First-principles data

Task: estimate the r2SCAN meta-GGA result for Na$_2$Dy$_2$B$_2$TeO$_{10}$ [P2$_1$/c, monoclinic].
Answer: elastic constant (C46) 2.8 GPa

Q: What does r2SCAN meta-GGA give for YRhPt [Imma, orthorhombic]?
A: The elastic constant (C11) is 271 GPa, the elastic constant (C12) is 106 GPa, the elastic constant (C13) is 139 GPa, the elastic constant (C22) is 285 GPa, the elastic constant (C23) is 139 GPa and the elastic constant (C33) is 241 GPa.

Q: What does r²SCAN+rVV10 give for Pm-3m TbHg(110) on P-4m2 InGaSb2(100) [zincblende (110)] (remark: this method failed a lab check: work of separation)?
A: The work of separation is 1.60 J/m².

Q: What does r²SCAN+rVV10 give for C$_4$H$_{14}$N$_2$O$_{11}$S$_2$U [C2/c, monoclinic]?
A: The elastic constant (C11) is 49.0 GPa, the elastic constant (C12) is 35.0 GPa, the elastic constant (C13) is 25.6 GPa, the elastic constant (C22) is 56.0 GPa, the elastic constant (C23) is 24.0 GPa and the elastic constant (C33) is 90.7 GPa.

Task: estimate the HSE06 hybrid DFT result for CoSi$_2$(110) contact to Si(110) with aluminum substituted for silicon at the interface (1.59×10¹⁴/cm²) (remark: an idealized interface; the same calculation in r2SCAN failed its lab check).
Answer: electron barrier 0.49 eV and hole barrier 0.66 eV

Task: estimate the r2SCAN meta-GGA result for the stillwellite-type SrBPO$_5$(10-10) surface.
Answer: surface energy 0.7 J/m²

Task: estimate the r2SCAN meta-GGA result for the CoIrP(110) surface [F-43m, cubic] (top layer CoIrP, then CoIrP).
Answer: outer atoms move out from slab middle (Co) -0.08 Å, outer atoms move out from slab middle (Ir) -0.06 Å and outer atoms move out from slab middle (P) -0.01 Å

Task: estimate the GW (G₀W₀@r²SCAN) result for HfSnSSe$_3$ [Cm, monoclinic].
Answer: calculated smallest direct gap 1.919 eV

Task: estimate the DFT (PBEsol) result for TiVSn$_2$O$_8$ [Immm, orthorhombic].
Answer: largest spin moment on one atom 0.822 μB

Q: What does r2SCAN meta-GGA give for Sr2AgGaF8 [C2/m]?
A: The field gradient Vzz (Ga) is -1.50 ×10²¹ V/m², the field gradient's asymmetry (Ga) is 0.99, the quadrupole coupling size (Ga) is 6.20 MHz and the highest NQR line (Ga) is 3.57 MHz.

Task: estimate the r2SCAN meta-GGA result for Ca5In [C2/m].
Answer: energy above hull 68 meV/atom, cohesive energy 2.33 eV/atom and density 2.29 g/cm³

Q: What does r²SCAN+rVV10 give for AuPClF$_3$ [Pnma, orthorhombic]?
A: The electrons per atom (filled shells, F 2p) is 5.1 and the band centre from the valence band top (filled shells, F 2p) is -6.88 eV.

Task: estimate the r²SCAN-L result for WAlO$_4$ [Cmmm, orthorhombic] (+0.75% (001) biaxial strain).
Answer: density of states within about 0.2 eV of the Fermi level 0.178 states/eV per atom, energy relative to the unstrained cell 1.535 meV/atom and mean in-plane stress, positive in tension 3.820 GPa

Task: estimate the r²SCAN+rVV10 result for C$_6$H$_3$B$_3$F$_9$K$_3$ [P-1, triclinic].
Answer: energy above hull 89 meV/atom, cohesive energy 5.31 eV/atom and density 2.17 g/cm³

Q: What does r²SCAN+rVV10 with HSE06 band edges give for Fm-3m CeO2(111) on P63mc GaN(0001)A?
A: The valence offset (film less substrate) is -0.74 eV and the conduction offset (film less substrate) is -0.47 eV.

Task: estimate the r²SCAN with HSE06 band edges result for Va$_{O}$ in Ca$_2$HfO$_4$ [Pbam, orthorhombic] (Wyckoff site 4g, x = 0.23, y = 0.04, z = 0, growth conditions minimizing the defect's E$_{form}$) (remark: further charges may be stable).
Answer: formation energy with Fermi level at valence band top (charge +2) -6.03 eV and formation energy with Fermi level at valence band top (charge +1) -2.92 eV